Compound & Theory & W$_{ad}$ on Ag(111) (r²SCAN+rVV10) [J/m²] & r2SCAN+rVV10 wetting ratio with Ag(111) \\
\hline
mullite-type Bi$_{2}$Ga$_{4}$O$_{9}$ & r2SCAN+rVV10 & 1.03 & 0.44 \\